Calculated properties

SrZn2As2 (P-3m1) by PBEsol => volume of the unit cell (Z = 1) 109.3 Å³
tin platinum sulfide (SnPt4S10) (No. 12) by r²SCAN+D3(BJ) => volume of the unit cell 594.2 Å³, number of atoms in the cell 30